{"compound": "ZrCu5", "space_group": "F-43m", "method": "r2SCAN", "optical absorption per unit volume of a small spherical particle in water between 400 and 700 nm [μm²/μm³]": 16, "optical absorption per unit volume of a small spherical particle in water between 700 and 1350 nm [μm²/μm³]": 4.2}